DFT results

Crystal; Symmetry; Theory; Result
AgHg2LuSe2S2; Cm; r2SCAN+SOC; "unit cell volume 434.7 Å³; number of atoms in the cell 16"
HfSbSiSe6; P-1; r2SCAN+rVV10; volume of the conventional unit cell (18 atoms) 484.2 Å³
romarchite (SnO); -; r2SCAN+rVV10; "volume of the unit cell 68.64 Å³; number of formula units Z 2"
Bi2CuScSe5; Cmc21; r2SCAN+rVV10; unit-cell volume (Z = 4) 899.6 Å³
Ac5SbSe4; R-3m; r2SCAN+rVV10; "unit-cell volume (hexagonal axes, Z = 3) 977.4 Å³; volume per atom 32.58 Å³"
Mg4RhAg; P4/mmm; LAK; unit-cell volume (Z = 1) 110.6 Å³
CaNi9Al9; R3m; r²SCAN; cell volume V (hexagonal axes, 57 atoms) 754.1 Å³
Cr3CuAl2C; Fd-3m; PBE; cell volume (112 atoms) 1308 Å³